First-principles data

lead metaarsenite [P2<sub>1</sub>/c, no. 14] / r2SCAN+rVV10 / unit cell volume (Z = 4): 460.3 Å³
VTiSi [P4/nmm, no. 129] / PBEsol / unit cell volume (Z = 2): 83.89 Å³
La2Zr2O7 [C2/m] / PET-MAD-S 1.6 (machine-learned potential) / unit cell volume: 398.8 Å³ / number of atoms in the cell: 22
Au2MnZrSe4 [Fmm2] / optPBE-vdW / unit cell volume: 868.8 Å³ / number of atoms in the cell: 32
Zn<sub>2</sub>MoO<sub>4</sub>(TeO<sub>3</sub>) [P2<sub>1</sub>, no. 4] / optB86b-vdW / unit cell volume: 312.0 Å³ / number of formula units Z: 2 / volume per atom: 14.18 Å³
ZrRhGa [Pnma, no. 62] / SevenNet-l3i5 (machine-learned potential) / unit cell volume: 209.5 Å³ / number of formula units Z: 4
Ba<sub>6</sub>Mo<sub>5</sub>O<sub>20</sub>(AsO<sub>4</sub>) [P-1, no. 2] / r2SCAN / unit cell volume: 1200 Å³ / number of formula units Z: 2
gurimite (barium orthovanadate) / r2SCAN / unit cell volume (hexagonal axes): 619.7 Å³ / number of formula units Z: 3